* Sr(NO3)2 (space group Pa-3): HSE06 hybrid DFT electronic permittivity 2.42, refractive index 1.56, birefringence 0.000, reflectance below the gap 0.047, electronic polarisability 8.98 Å³ per formula unit; vs expt.: electronic permittivity = 2.46, refractive index = 1.567 (at 589.3 nm, 293 K)
* MgIn15Bi4 (space group P4/mmm): r2SCAN+rVV10 interband ε2 (3 eV) 9.5, interband ε2 (5 eV) 2.1
* Y3ScO6 (space group Ia-3), free carriers (electrons): r2SCAN with spin–orbit coupling Seebeck coefficient at 300 K (doping 1e+18 per cm³) -448 μV/K, Seebeck coefficient at 300 K (doping 1e+19 per cm³) -254 μV/K, Seebeck coefficient at 300 K (doping 1e+20 per cm³) -94 μV/K, Seebeck coefficient at 300 K (doping 1e+21 per cm³) -26 μV/K
* ScMoSi (space group Pnma): r2SCAN meta-GGA shear modulus 92.5 GPa, Young's modulus 230 GPa, Poisson ratio 0.24, density 5.54 g/cm³, hydrostatic bulk modulus 150 GPa, universal anisotropy index 0.34
* α-sodium antimony disulfide, 300 K: r2SCAN meta-GGA cubic forces at classical thermal displacements percent of harmonic 22, four phonon percent of heat carrying phonons scattering 11, tunnelling percent of conductivity 15
* RhSb3S8 (space group R-3m): r2SCAN+rVV10 vibrational free energy (50 K) 36 meV/atom, vibrational free energy (100 K) 33 meV/atom, vibrational free energy (200 K) 16 meV/atom, vibrational free energy (298 K) -10 meV/atom, vibrational free energy (600 K) -135 meV/atom, vibrational free energy (1000 K) -358 meV/atom
* Cd3Dy (space group I4/mmm), -2.4% uniaxial strain along [110]: DFT (PBEsol) mean transverse strain 1.029 %
* MgNi2PdN (space group P4/mmm): r2SCAN meta-GGA elastic constant (C11) 325 GPa, elastic constant (C12) 151 GPa, elastic constant (C13) 91.6 GPa, elastic constant (C33) 247 GPa, elastic constant (C44) 46.7 GPa, elastic constant (C66) 67.8 GPa